DFT results

DFT (r2SCAN) predicts that W2ZnLi2O8 (P-1) has a formation energy per atom of -2.29 eV/atom. PBEsol+DMFT predicts that NbSrNO2 (P4mm) (shear strain of +4.5% between the [100] and [001] directions) has a max. long-lived d moment (PM state) of 0.000 μB and a maximum short-time (τ = 0) d-shell moment of 1.455 μB. r2SCAN+rVV10 with HSE06 band edges gives P63/mmc LiO(10-12) on Fm-3m RbBr(100) a valence band lineup (LiO measured from RbBr) of 1.06 eV and a conduction band lineup (LiO measured from RbBr) of 0.0624 eV. DFT (r2SCAN) gives CoHf2 (Fd-3m) a bare intraband plasma frequency ħω_p of 1.91 eV, a lowest-energy plasmon of 18.28 eV, an opaque-surface solar absorptance α_sol of 43 %, a visible transmittance T_vis at a film thickness of 10 nm of 19 % and an absorptive part ε_2 of the interband dielectric function averaged from 800 to 2500 nm of 42. DFT (r2SCAN) predicts that Bi3Ca2Sr2K3F20 (I4_1/amd) has a shear modulus of elasticity of 31 GPa and an elastic modulus of 81 GPa. DFT (r2SCAN) gives Sn4Rh3NiBa2 (P-4m2) a total DOS at the Fermi energy calculated with SOC of 0.74 per eV per atom. DFT (r2SCAN) predicts that WPuRbO6 (Imma) has an energy offset ΔE to the next same-spin valence band of 0.00 eV. DFT (r2SCAN) gives Al9Co3U2 (Cmcm) a mass density of 6.79 g/cm3, an energy relative to competing phases of 21 meV atom⁻¹, a cohesive energy of the solid of 4.48 eV/atom and an electronic density of states at the Fermi level N(E_F) of 0.35 per eV per atom. DFT (r2SCAN) predicts that La2FeCo3 (Cmcm) has a principal component of the electric field gradient at the lanthanum site of -6.87 ×10²¹ V/m², an EFG asymmetry (La) of 0.17, a La quadrupolar coupling magnitude of 34.2 MHz, a max. NQR freq. (La) of 7.31 MHz, a principal component of the electric field gradient at the iron site of -4.14 ×10²¹ V/m² and an EFG asymmetry (Fe) of 0.62. DFT (r2SCAN) predicts that InIrCa2N (P4/mmm) has a formation energy per atom of -0.66 eV/atom. r2SCAN+rVV10 with HSE06 band edges gives a Be vacancy defect (Vac_Be) in SiS2-type BeI2 a (0/+1) donor level above the valence band of 0.32 eV, a donor ionization energy (0/+1) of 4.46 eV, an acceptor ionization energy (-1/0) of 1.22 eV, a (-1/0) acceptor level below the conduction band of 3.55 eV, a (-2/-1) double acceptor level above the valence band of 2.30 eV and a (-2/-1) double acceptor level below the conduction band of 2.48 eV. DFT (r2SCAN) gives Pt3NbY2Si4 (P-4m2) an orbital-resolved DOS at E_F for Y 4d (eV⁻¹ per Y atom) of 0.35, an orbital-resolved DOS at E_F for Nb 4d (eV⁻¹ per Nb atom) of 1.16, an orbital-resolved DOS at E_F for Pt 5d (eV⁻¹ per Pt atom) of 0.18 and an orbital-resolved DOS at E_F for Si 3p (eV⁻¹ per Si atom) of 0.16. DFT (r2SCAN) predicts that NiFeNb6 (Pm-3) has a Nb 4d PDOS per atom integrated over occupied states of 4.3, a centre of gravity of the occupied Nb 4d states with respect to the Fermi energy of -2.09 eV, a Fe 3d PDOS per atom integrated over occupied states of 6.6, a centre of gravity of the occupied Fe 3d states with respect to the Fermi energy of -2.47 eV, a Ni 3d PDOS per atom integrated over occupied states of 8.7 and a centre of gravity of the occupied Ni 3d states with respect to the Fermi energy of -2.21 eV. r2SCAN+rVV10 shifted to the HSE06 gap predicts that In3Y2LaTe6 (C2/m) has a theoretical offset of the absorption onset above the band gap of 1.49 eV, a direct optical absorption onset E_onset at 10 μm⁻¹ of 2.46 eV, an α at 589 nm (direct transitions only) of 6.0 per μm and a photovoltaic efficiency limit of a 0.5 μm film from direct optical transitions of 1.6 %. r2SCAN+U gives Co3Se4O10Cl2 (C2/m) an elastic constant C11 of 54.0 GPa, an elastic constant C12 of 24.3 GPa, an elastic constant C13 of 30.4 GPa, an elastic constant C22 of 107 GPa, an elastic constant C23 of 32.0 GPa and an elastic constant C33 of 78.1 GPa. DFT (r2SCAN) predicts that RhCo2W (Cmcm) has a formation energy per atom of -0.04 eV/atom. DFT (r2SCAN) gives Cr3ScMg2S8 (R-3m) an energy offset ΔE to the next same-spin valence band of 0.05 eV. r2SCAN+rVV10 predicts that ordered La3IrTe1.5Se0.5 (C2/m) has a total DOS at the Fermi energy calculated with SOC of 0.46 per eV per atom. r2SCAN+rVV10 predicts that C6H4KNO3 (P2_1/c) has a volume of 10.7 Å³/atom. r2SCAN+rVV10 predicts that Bi3GdO6 (P-1) has a volume of 15.9 Å³/atom. DFT (r2SCAN) predicts that In5PtSc (P4/mmm) has a volume of 22.4 Å³/atom. DFT (r2SCAN) gives Pd2PrO4 (I4_1/a) a Pr 5d PDOS per atom integrated over occupied states of 1.2, a centre of gravity of the occupied Pr 5d states with respect to the Fermi energy of -3.63 eV, a Pd 4d PDOS per atom integrated over occupied states of 8.4, a centre of gravity of the occupied Pd 4d states with respect to the Fermi energy of -2.78 eV, an O 2p PDOS per atom integrated over occupied states of 4.9 and a centre of gravity of the occupied O 2p states with respect to the Fermi energy of -3.32 eV. HISS predicts that the Au5Ba(10-10) surface (P6/mmm) (16.0 Å thick film) (remark: doubtful: it includes the strain energy of another functional's geometry) has a surface energy γ of 0.88 J/m^2. hybrid DFT (HSE06) gives Nb8Ni3Ru (C2/m) a density of states N(E) averaged over approximately E_F ± 0.4 eV of 0.729 states/eV per atom. DFT (r2SCAN) gives PbBaGeO4 (P2_12_12_1) a valence-band Fröhlich constant of 5.60 and an effective longitudinal optical phonon frequency of 43 meV. HSE06+SOC gives IrSiS (P2_1/c) an intrinsic conductivity normalised by the scattering time τ along the axis of highest σ at 900 K of 0.00031 ×10¹⁸ per Ω m s, a σ_2/τ (undoped, 900 K) of 0.00025 ×10¹⁸ per Ω m s and a σ/τ (no doping, third principal direction, T = 900 K) of 0.00022 ×10¹⁸ per Ω m s. hybrid DFT (HSE06) gives B20 CrSi a density of states N(E) averaged over approximately E_F ± 0.2 eV of 0.426 states/eV per atom. DFT (LDA) gives TiNaS2 (P-3m1) (external pressure of 10 GPa) a theoretical band gap of 0.00 eV. hybrid DFT (HSE06) predicts that the Mg–Mg complex (Mg_Hf–Mg_Hf) in HfO2 (Pca2_1) (remark: Mg_Hf–Mg_Hf(-4) may not be converged) has a total magnetisation (charge state -4) of 0 μB. DFT (r2SCAN) gives ThLi2S3 (C2/m) a hole eff. mass (3° from [10−1]) of 0.97 m₀, a hole eff. mass (6° from [101]) of 1.3 m₀ and a hole eff. mass (b direction) of 2.3 m₀. MACE-MPA-0 (machine-learned potential) gives CaYZn4 (Immm) a Voigt–Reuss–Hill shear modulus of 29.25 GPa, a VRH Young's modulus of 72.86 GPa, a Poisson's ratio (Hill) of 0.246, a polycrystalline longitudinal sound velocity of 4.112 km s⁻¹, a transverse sound velocity v_t of the polycrystalline aggregate of 2.388 km s⁻¹ and a Θ_D (elastic) of 285.6 K. DFT (r2SCAN) gives La2NiIr3Si4 (P-4m2) an average net Bader charge per La atom of 1.60 e, an average net Bader charge per Ni atom of -0.22 e, an average net Bader charge per Ir atom of -1.88 e and an average net Bader charge per Si atom of 0.67 e.